According to r2SCAN+rVV10, LiF·2H2O [I-42d] has a mass density of 1.51 g cm⁻³, an energy above the lowest-energy combination of other phases of 40 meV atom⁻¹ and an atomization energy per atom of 3.75 eV atom⁻¹. According to r2SCAN, Gd3Sc3OsPd2 [P-62m] has a mass density of 8.17 g cm⁻³, an energy above the lowest-energy combination of other phases of 8 meV atom⁻¹, an atomization energy per atom of 5.04 eV atom⁻¹ and a density of states at the Fermi level of 0.77 per eV per atom. At the r2SCAN+rVV10 level, S₂SbTl [Cm] shows a mass density of 6.36 g cm⁻³ and an atomization energy per atom of 3.20 eV atom⁻¹. As measured, S2SbTl (weissbergite, P-1) has a density of 5.79 g/cm³. At the r2SCAN level, NiPW₄ [P4/mcc] shows a mass density of 16.34 g cm⁻³, an energy above the lowest-energy combination of other phases of 141 meV atom⁻¹, an atomization energy per atom of 6.71 eV atom⁻¹ and a density of states at the Fermi level of 0.47 per eV per atom. According to r2SCAN, Sn3Te2I2 [R-3m] has a mass density of 5.56 g cm⁻³, an energy above the lowest-energy combination of other phases of 11 meV atom⁻¹ and an atomization energy per atom of 2.77 eV atom⁻¹. According to PBE, Fe2CoRh [Fm-3m] has a mass density of 8.99 g cm⁻³, an energy above the lowest-energy combination of other phases of 45 meV atom⁻¹, an atomization energy per atom of 5.16 eV atom⁻¹ and a density of states at the Fermi level of 0.96 per eV per atom. At the r2SCAN level, Na3TlF6 [R3] shows a mass density of 4.50 g cm⁻³, an energy above the lowest-energy combination of other phases of 3 meV atom⁻¹ and an atomization energy per atom of 3.67 eV atom⁻¹. According to r2SCAN, CrLaS₃ [Pnma] has a mass density of 4.81 g cm⁻³, an energy above the lowest-energy combination of other phases of -21 meV atom⁻¹ and an atomization energy per atom of 5.06 eV atom⁻¹. Measurements on CrLaS3 (monoclinic, P21/c) find a density of 4.22 g/cm³ (single crystal, X-ray density). According to r2SCAN, LaNi₈ [R3m] has a mass density of 8.43 g cm⁻³, an energy above the lowest-energy combination of other phases of 82 meV atom⁻¹, an atomization energy per atom of 4.65 eV atom⁻¹ and a density of states at the Fermi level of 0.92 per eV per atom. According to r2SCAN, CsP₂Pd₂ [P4/mmm] has a mass density of 5.54 g cm⁻³, an atomization energy per atom of 3.63 eV atom⁻¹ and a density of states at the Fermi level of 0.62 per eV per atom. According to r2SCAN+rVV10, CuScTe₂ [P3m1] has a mass density of 5.91 g cm⁻³, an energy above the lowest-energy combination of other phases of 36 meV atom⁻¹ and an atomization energy per atom of 4.23 eV atom⁻¹. According to r2SCAN, Mn₂Pt₃Sb₃Ta [Imm2] has a mass density of 11.21 g cm⁻³, an energy above the lowest-energy combination of other phases of 18 meV atom⁻¹ and an atomization energy per atom of 4.91 eV atom⁻¹.